Computed values

Calculations on rhombohedral BaAl₂TiO₆ in #148 with PBEsol yield a lowest optical phonon frequency at Γ (imaginary shown as negative) of 69.52 cm^-1, an average high-frequency dielectric constant of 3.712, a lattice thermal conductivity at 300 K, averaged over x, y and z of 6.119 W/(m·K), a basal-plane (⊥ c) lattice thermal conductivity at T = 300 K of 7.197 W/(m·K), a κL along the c axis at 300 K of 3.963 W/(m·K) and an average lattice thermal conductivity of the isotopically pure crystal at 300 K of 6.145 W/(m·K).
Calculations on triclinic Li₃Ni₅OF₁₁ in #1 with r2SCAN+U yield a largest atom-resolved magnetic moment of 1.74 μB, a volume magnetization μ0M of 0.11 T and a magnetic energy difference ΔE = E_other − EFM (lowest-energy other order) of -13 meV per magnetic atom.
With HSE06, we obtain for cubic SrPbFeNbO₆ in #216 (remark: not the ground state) a lowest optical phonon frequency at Γ (imaginary shown as negative) of -114.4 cm^-1.
Calculations on cubic Ni₂MnIn in #225 with r2SCAN (remark: elastically unstable) yield an elastic constant C11 of 102 GPa, an elastic constant C12 of 161 GPa and an elastic constant C44 of 94.1 GPa.
Calculations on Im-3m Nb(110) on P63/mmc BN(0001) with r2SCAN+rVV10 (remark: this method failed a lab check: work of separation) yield a work of separation (WoS) of 0.49 J/m^2.
With r2SCAN, we obtain for cubic Ni₄AuIn in #216 an absolute local spin moment on Ni including SOC of 0.50 μB and a total ms (with SOC) of 1.88 μB per formula unit.
Calculations on a rhombohedral double perovskite Ba₂BiSbO₆(10-11)/hexagonal GaN(10-10) junction with r2SCAN+rVV10 yield a work of separation (WoS) of 1.52 J/m^2, a shortest interatomic distance across the interface of 1.89 Å and an interface dipole barrier of -2.08 eV.
Calculations on monoclinic MgHg₂Te₃(22-1) in #9 with r2SCAN+rVV10 yield a surface formation energy of 0.37 J/m^2.
Calculations on orthorhombic Ag₂ZnGeS₄ in #31 with r2SCAN yield a root-mean-square displacement of germanium atoms along a at 298 K of 0.097 Å, an RMS atomic displacement (Ge, b axis, 298 K) of 0.101 Å, an rms vibrational amplitude of germanium in the c direction at 298 K of 0.097 Å, a root-mean-square displacement of sulfur atoms along a at 298 K of 0.119 Å, an RMS atomic displacement (S, b axis, 298 K) of 0.111 Å and an rms vibrational amplitude of sulfur in the c direction at 298 K of 0.112 Å.
With PBEsol, we obtain for tetragonal BaAlInPo₄ in #93 a median of the energy distribution of optical transitions of 3.104 eV and an energy relative to the I222 ordering of 1.972 meV atom⁻¹.
With MACE-MPA-0 (machine-learned potential), we obtain for hexagonal V₄InZnC₂ in #187 a formation energy of -0.39 eV per atom.
Calculations on tetragonal MnPt₄ in #87 with r2SCAN with spin–orbit coupling yield an orbital moment μL of Pt for spins parallel to the c axis of 0.008 μB.
With PBEsol, we obtain for rhombohedral In₅N₃As₂(11-20) in #166 (film 6.9 angstroms in thickness) an electron work function of 4.53 eV.
With r2SCAN, we obtain for τ-boride Mo₂Co₂₁B₆ an average volume per atom of 9.7 Å^3/atom.
Calculations on orthorhombic ordered Cd₀.₅Hg₀.₅S₀.₇₅Se₀.₂₅ in #25 with Stillinger-Weber (force field) yield a lowest optical phonon frequency at Γ (imaginary shown as negative) of 54.44 cm^-1.
With PBEsol, we obtain for Y4AlSb5 in I4/m an average volume per atom of 27.8 Å^3/atom.